DFT results

## orthorhombic Cs2CaSiO4 [Pmn21]
r²SCAN results
density: 4.14 g/cm³
cohesive energy: 5.11 eV/atom

## B2 ScAg [Pm-3m]
r2SCAN+rVV10 results
density: 6.45 g/cm³
energy above competing phases: -22 meV/atom
cohesive energy: 3.95 eV/atom
states at Fermi level: 0.67 per eV per atom

## monoclinic K2FeO3 [C2/c]
r²SCAN results
density: 3.33 g/cm³
cohesive energy: 4.14 eV/atom

## SiI2 [R-3m]
r2SCAN+D4 results
density: 4.47 g/cm³
energy above competing phases: 332 meV/atom

## NaCaBi [P63/mmc]
PBE results
density: 4.94 g/cm³
energy above competing phases: -26 meV/atom
cohesive energy: 2.52 eV/atom
states at Fermi level: 0.01 per eV per atom

## monoclinic Ba2(CN2)Cl2 [C2/m]
r2SCAN+rVV10 results
density: 3.74 g/cm³
energy above competing phases: -11 meV/atom
cohesive energy: 5.36 eV/atom

## trigonal KPt2ScO6 [P-31m]
r²SCAN results
density: 5.81 g/cm³
cohesive energy: 4.95 eV/atom

## monoclinic CuC2O4·2H2O [C2/m]
r2SCAN+rVV10 results
density: 2.41 g/cm³
energy above competing phases: 72 meV/atom
cohesive energy: 4.60 eV/atom